Simulation summary

When YTe<sub>3</sub> (No. 63) is calculated with vdW-DF-cx, the volume of the conventional unit cell is 468.5 Å³ and the number of formula units Z is 4. We ran TM on ZrC (No. 191) and found that its volume of the conventional unit cell (Z = 3) is 80.68 Å³ and its volume per atom is 13.45 Å³. When In<sub>3</sub>Al<sub>2</sub>P<sub>2</sub>Bi<sub>3</sub> (No. 160) is calculated with GAM, the volume of the conventional unit cell (hexagonal axes, Z = 3) is 992.7 Å³. We ran DFT (PBEsol) on Mg3HgZn3O7 (R3m) and found that its volume of the conventional unit cell (hexagonal axes, 42 atoms) is 526.0 Å³ and its volume per atom is 12.52 Å³. We ran MACE-MPA-0 (machine-learned potential) on ZrNbN2 (P-6m2) and found that its volume of the conventional unit cell (Z = 1) is 45.64 Å³. When Zn<sub>3</sub>Sc<sub>4</sub>Si (No. 166) is calculated with DFT (r2SCAN), the volume of the conventional unit cell (hexagonal axes) is 434.6 Å³, the number of formula units Z is 3 and the volume per atom is 18.11 Å³. We ran DFT (r2SCAN) on La4Au3Ga (Pmm2) and found that its volume of the conventional unit cell is 223.0 Å³, its number of formula units Z is 1 and its volume per atom is 27.88 Å³. We ran DFT (r2SCAN) on ZnTiZr<sub>2</sub> (No. 123) (remark: doubtful: it relaxed to a cell whose proportions differ from the given one's by over 8%) and found that its volume of the conventional unit cell is 78.20 Å³ and its number of atoms in the cell is 4. We ran DFT (r2SCAN) on VFe14Al (Cmmm) and found that its volume of the conventional unit cell is 381.1 Å³, its number of formula units Z is 2 and its volume per atom is 11.91 Å³. We ran HSEsol on ZrPtBa<sub>3</sub>Se<sub>2</sub>S<sub>4</sub> (No. 9) and found that its volume of the conventional unit cell is 1162 Å³ and its number of formula units Z is 4. We ran hybrid DFT (HSE06) on Sc<sub>2</sub>O (No. 129) and found that its volume of the conventional unit cell is 91.17 Å³ and its number of formula units Z is 2. We ran vdW-DF-cx on MoSiSe<sub>4</sub> (No. 164) and found that its volume of the conventional unit cell (12 atoms) is 248.0 Å³. When InCd<sub>2</sub>AuSe<sub>4</sub> (No. 8) is calculated with DFT (PBEsol), the volume of the conventional unit cell is 438.8 Å³ and the number of formula units Z is 2. We ran DFT-LDA on HfTi<sub>2</sub>SrO<sub>6</sub> (No. 123) and found that its volume of the conventional unit cell is 110.6 Å³ and its number of atoms in the cell is 10. When Al<sub>2</sub>GaInNAs<sub>3</sub> (No. 38) is calculated with DFT (PBEsol), the volume of the conventional unit cell is 326.4 Å³, the number of formula units Z is 2 and the volume per atom is 20.40 Å³. When Mn2CuNiSe4 (P-42m) is calculated with MACE-MPA-0 (machine-learned potential), the volume of the conventional unit cell is 176.1 Å³ and the number of atoms in the cell is 8.